First-principles data

According to LDA, CH2N4 in P1, No. 1 (at 6 GPa) has a lowest optical phonon frequency at Γ (imaginary shown as negative) of 156.2 1/cm.
According to rVV10, HfTeSe in C2/m, No. 12 (at 2 GPa) has a lowest optical phonon frequency at Γ (imaginary shown as negative) of 56.42 1/cm.